Simulation summary

* A15 Fe: PBEsol+DMFT linear specific heat coefficient γ 37.23 mJ/(mol K²); vs measured: Fe (α, Im-3m): Sommerfeld coefficient 5.02 mJ/(mol K²) (low-temperature heat capacity)
* Ag$_2$CuInS$_4$ (C2, #5): PBEsol+DMFT linear specific heat coefficient γ 17.160 mJ/(mol K²)
* Pd6CuAu (P2/m), on the lattice of Ni6CuAu: PBEsol+DMFT linear specific heat coefficient γ 23.008 mJ/(mol K²)
* AgNiCuAl (Pmmm, #47): PBEsol+DMFT linear specific heat coefficient γ 4.920 mJ/(mol K²)
* NiAl$_2$ (Fm-3m, #225): PBEsol+DMFT linear specific heat coefficient γ 3.069 mJ/(mol K²)
* MgYRh$_4$ (F-43m, #216): PBEsol+DMFT linear specific heat coefficient γ 11.118 mJ/(mol K²)
* MgMoSe$_4$ (C2/c, #15): PBEsol+DMFT linear specific heat coefficient γ 1.362 mJ/(mol K²)
* Hf$_2$TiW$_3$C$_2$ (P3m1, #156), +2.25% equibiaxial strain in (0001): PBEsol+DMFT linear specific heat coefficient γ 20.952 mJ/(mol K²)
* MoRu$_4$Co (P-6m2, #187), (11-20) slab, slab thickness = 4.0 Å: PBEsol+DMFT linear specific heat coefficient γ 71.88 mJ/(mol K²)
* W$_2$TiSiC$_4$ (P3m1, #156), +2% equibiaxial strain in (0001): PBEsol+DMFT linear specific heat coefficient γ 10.912 mJ/(mol K²)
* TaTiB4 (Pmmm), 1 + 1 superlattice: PBEsol+DMFT linear specific heat coefficient γ 3.624 mJ/(mol K²)
* BaMg2LaFe (P4/mmm), +2% biaxial strain in the (001) plane, other dimensions held: PBEsol+DMFT linear specific heat coefficient γ 13.380 mJ/(mol K²)